MgGa4O7 (C2/c) was studied in DFT-PBEsol, where its bulk modulus K equals 119 GPa.
Within r2SCAN+U, BiCuF6 (R-3) is found to have a magnitude of the Cu spin magnetic moment with spin-orbit coupling of 1.19 μ_B.
A configurationally random alloy of Sr4Ir0.25Pd0.75O6 (R-3c) was studied in DFT (r2SCAN), where its V/N equals 14.8 A^3/atom.
CsInTe (Cmcm) was studied in MS0, where its V/N equals 43.4 A^3/atom.
K3Ag3ZnF8 (R-3m) was studied in r2SCAN + SOC, where its valence-band spin splitting equals 0.00 meV, its k-linear spin-splitting coefficient of the valence band equals 0.00 eV Å, its conduction-band spin splitting Δ_c equals 0.00 meV and its conduction-band spin-splitting coefficient α equals 0.00 eV Å.
The (331) surface of ScCo2In (Fm-3m) was studied in DFT (r2SCAN), where its vacuum work function equals 3.86 eV.
Within DFT (r2SCAN), TiMnIr6 (P4/mmm) is found to have an average Bader volume per Ti atom of 8.3 Å^3, an average Bader volume per Mn atom of 9.0 Å^3 and an average Bader volume per Ir atom of 16.0 Å^3.
Within DFT-PBEsol, Sr2NiO2F2 (I4/mmm) is found to have a stiffness matrix element C13 of 58.35 GPa, a stiffness matrix element C33 of 164.9 GPa, a stiffness matrix element C44 of 46.32 GPa, a largest local spin magnetic moment μ_spin of 0.591 μ_B, a ν_H of 0.299 and a polycrystalline P-wave velocity of 5.636 km s⁻¹.
La12Y3In (P4/mmm) was studied in DFT (r2SCAN), where its magnetization M equals 0.00 Bohr magnetons per atom.
Mg3CrHf2N6 (C2/m) was studied in DFT (r2SCAN), where its Bader partial charge averaged over Mg sites equals 1.72 e, its Bader partial charge averaged over Cr sites equals 1.69 e, its Bader partial charge averaged over Hf sites equals 2.36 e and its Bader partial charge averaged over N sites equals -1.93 e.
Hg3ZnS2Se2 (Pmm2) was studied in r2SCANh+SOC, where its calculated largest E_g near the Fermi energy equals 0.474 eV and its calculated energy gap between occupied and unoccupied states equals 0.474 eV.
Within r2SCAN+rVV10, ordered Ba0.75Ca0.25Se (Cmmm) (at T = 300 K) is found to have a κ_L ∥ a (within one 100 nm grain) of 2.2 W/(m·K), a lattice contribution to the thermal conductivity along b within one grain of size 100 nm of 1.9 W/(m·K) and a phonon thermal conductivity in the c direction inside one 100 nm grain of 2.5 W/(m·K).
Within DFT (r2SCAN), GdRuO4 (C2/c) (at T = 600 K) is found to have a phononic part of the thermal conductivity of 3.9 W/(m·K), a lattice contribution to thermal conductivity in the isotopically pure limit of 3.9 W/(m·K), a κ_L at 100 nm grain size of 3.0 W/(m·K), a thermal diffusivity due to phonons of 1.2 mm²/s, a ρc_v of 3.14 MJ/(m³ K) and a heat-capacity-weighted anharmonic linewidth (% of frequency) of 3.2.
Hf6NiGa2 (P-62m) was studied in DFT (r2SCAN), where its Ga quadrupolar coupling constant C_Q (absolute value) equals 39.2 MHz and its highest nuclear quadrupole resonance frequency of gallium equals 19.6 MHz.
Within r2SCAN+rVV10, the P-3m1 HfS2(0001)/4H SiC(0001)A interface is found to have a shortest interatomic distance across the interface of 2.34 Å.
zinc tetraphosphide (P21/c) was studied in DFT (r2SCAN) (remark: has imaginary modes), where its optical dielectric constant equals 12.8, its refraction index equals 3.58, its birefringence equals 0.301, its sub-gap reflectivity R equals 0.318, its electronic dipole polarizability equals 17.5 Å³ per formula unit and its highest infrared-active longitudinal optical mode frequency equals 473 cm-1.
Within r2SCAN+rVV10, CsRbAuI (R3m) is found to have an electron effective mass m_n* (density of states) of 0.49 mₑ, an effective density of states in the conduction band at 300 K of 8.6e+18 per cm³, a gap to the next-higher conduction band of 1.41 eV, an effective mass of a hole (m*_h) of 4.9 mₑ, a hole DOS effective mass of 12 mₑ and an effective valence band density of states (300 K) of 1.1e+21 per cm³.
Within DFT (r2SCAN), Tl2OsO2F4 (C2/m) is found to have an E_above_hull of 18 meV per atom, a cohesive energy per atom of 4.10 eV per atom, a density ρ of 7.99 g/cm^3 and a SOC-corrected formation energy of -1.678 eV per atom.
La4NiZn3 (P4/mmm) was studied in DFT (r2SCAN), where its Zn 3d orbital occupancy per atom equals 9.9 and its zinc 3d band centre (filled states only, Fermi level at zero) equals -7.18 eV.
Within r2SCAN+U, KLiMnO2 (C2/m) is found to have a bulk modulus K of 60 GPa.
Within r2SCAN+rVV10, melt-quenched amorphous Si0.43N0.29H0.28 (density 2.331 g/cm³) (remark: a learned potential made the glass) is found to have a scalar pressure P of 2.1 GPa.
Within DFT (r2SCAN), SrAl2Ge2 (P-3m1) is found to have an average Bader volume per Sr atom of 19.7 Å^3, an average Bader volume per Al atom of 9.6 Å^3 and an average Bader volume per Ge atom of 38.3 Å^3.
AuBiOTe (Cmme) was studied in OFR2, where its formation energy equals -0.57 eV per atom.
Hf3ZrBi2As2 (P3m1) was studied in DFT (r2SCAN) (remark: metallic, and in good metals electrons carry most of the heat), where its B/G ratio equals 1.87, its longitudinal wave velocity equals 4.17 km s⁻¹, its transverse sound velocity equals 2.33 km s⁻¹, its v_m equals 2.60 km s⁻¹, its Debye temperature T_D equals 273 K and its minimal lattice thermal conductivity (k_min) equals 0.62 W/(m·K).